First-principles data

[GGA-PBEsol] monoclinic InGaTe3 [No. 14]: unit cell volume = 658.5 Å³, number of formula units Z = 4
[rev-vdW-DF2] NbWS4 [P-3m1]: unit cell volume = 223.4 Å³, number of formula units Z = 2, volume per atom = 18.62 Å³
[r²SCAN] cubic Cs2VCl6 [No. 225]: unit cell volume (36 atoms) = 1093 Å³
[GGA-PBEsol] tetragonal Nb5Cu [No. 123]: unit cell volume = 99.21 Å³, number of atoms in the cell = 6
[GGA-PBEsol] tetragonal Ti3ReNi2 [No. 123]: unit cell volume = 82.21 Å³, number of atoms in the cell = 6
[r²SCAN] BaLaCuTiO6 [P4/mmm]: unit cell volume (Z = 2) = 244.4 Å³, volume per atom = 12.22 Å³
[GGA-PBEsol] Co3Ru3Al5Ge [Cmm2]: unit cell volume = 295.4 Å³, number of atoms in the cell = 24, volume per atom = 12.31 Å³
[r²SCAN] CuAlSiO4 [I-4]: unit cell volume (Z = 2) = 167.2 Å³, volume per atom = 11.94 Å³